Computed values

1. AlGaAs2(110)/Na interface: r2SCAN interfacial energy -0.523 J m⁻²